| compound | symmetry | functional | result |
|---|---|---|---|
| Co8RuGe8Te7 | P1 | r2SCANh | total magnetic moment per formula unit 0.00 μB |
| FeInF5 | Immm, #71 | r2SCAN+U | total magnetic moment per formula unit 0.00 μB |
| CrP4 | C2/c, #15 | DFT-r2SCAN | magnetic moment per formula unit 0.00 μB |
| MgAl2O4 spinel | Fd-3m | DFT-r2SCAN | total magnetization per formula unit 0.00 μ_B |